Computed values

According to DFT (r2SCAN), hexagonal CaCuIn (P-62m) has a unit-cell volume (Z = 3) of 197.9 Å³.
According to DFT (PBEsol), trigonal ordered GaP0.25As0.75 (P3m1) has a conventional cell volume of 176.1 Å³, a number of atoms in the cell of 8 and a volume per atom of 22.02 Å³.
At the PET-OMat-S (machine-learned potential) level, hexagonal Pd2AgCu2In (P-6m2) shows a unit-cell volume of 93.59 Å³ and a number of atoms in the cell of 6.
According to DFT (r2SCAN), monoclinic FrRbAt2O6 (Pm) has a volume of the unit cell of 191.3 Å³, a number of atoms in the cell of 10 and a volume per atom of 19.13 Å³.
According to rigid-ion Morse (force field), rhombohedral GdCuO2 (R-3m) (remark: doubtful: it relaxed to a cell whose proportions differ from the given one's by over 8%) has a cell volume (hexagonal axes, Z = 3) of 190.1 Å³ and a volume per atom of 15.84 Å³.
At the PET-OMat-S (machine-learned potential) level, trigonal LiMnIrO6 (P-31m) shows a volume of the conventional unit cell (Z = 2) of 217.1 Å³.
At the DFT (PBE) level, half-Heusler TiPtGe (F-43m) shows a unit cell volume of 215.8 Å³ and a number of formula units Z of 4.
According to rVV10, V3PtN (Pm-3m) has a volume of the unit cell of 62.28 Å³ and a number of formula units Z of 1.
At the PBE+D3(BJ) level, orthorhombic Mo3SnS4Se4 (Pmm2) shows a cell volume V (12 atoms) of 239.1 Å³ and a volume per atom of 19.93 Å³.
At the DFT (r2SCAN) level, trigonal Ir9Si5 (P-3m1) shows a unit cell volume (Z = 1) of 203.0 Å³.
According to DFT-LDA, monoclinic CsLaTi2O6 (C2/m) has a volume of the conventional unit cell of 336.4 Å³, a number of formula units Z of 2 and a volume per atom of 16.82 Å³.
At the PET-OMat-S+D3(BJ) (machine-learned potential) level, orthorhombic H3GaNF3 (Aem2) shows a cell volume V of 295.0 Å³ and a number of atoms in the cell of 32.
According to PBE+D3(BJ), hexagonal ruthenium disulfide (P63/mmc) has a unit cell volume (Z = 2) of 102.7 Å³.
According to SevenNet-l3i5 (machine-learned potential), trigonal LaYZn2Ga2 (P-3m1) has a cell volume of 132.6 Å³ and a number of atoms in the cell of 6.
According to TM, tetragonal K2TlTaSe4 (I-42m) has a unit cell volume of 488.6 Å³, a number of formula units Z of 2 and a volume per atom of 30.54 Å³.
At the r2SCAN+D3(BJ) level, monoclinic ScB7N8 (Cm) shows a cell volume V of 299.3 Å³ and a number of atoms in the cell of 32.
According to PET-OMAD-S (machine-learned potential), tetragonal BaFe2P2 (I4/mmm) has a conventional cell volume of 172.6 Å³, a number of atoms in the cell of 10 and a volume per atom of 17.26 Å³.
According to r2SCAN+rVV10, trigonal SbS2 (P-3m1) has a unit cell volume (3 atoms) of 70.41 Å³.
At the DFT (r2SCAN) level, tetragonal MgCd2ZnS4 (P-42m) shows a cell volume V of 185.1 Å³ and a number of atoms in the cell of 8.
At the DFT (PBE) level, rhombohedral TbNi5Sb (R-3m) shows a volume of the conventional unit cell (hexagonal axes) of 600.2 Å³ and a number of atoms in the cell of 42.
According to DFT (r2SCAN), orthorhombic Y4Ni3Ge8 (Pmm2) has a volume of the conventional unit cell (15 atoms) of 275.7 Å³.
At the DFT (r2SCAN) level, orthorhombic La3Pd4Zn4 (Immm) shows a conventional cell volume (22 atoms) of 450.3 Å³.
At the DFT (PBEsol) level, AgCo3CuAl3 (P4mm) shows a unit cell volume of 102.2 Å³ and a number of atoms in the cell of 8.
According to PBE+D3(BJ), CdO (Fm-3m) has a unit cell volume of 107.3 Å³ and a number of formula units Z of 4.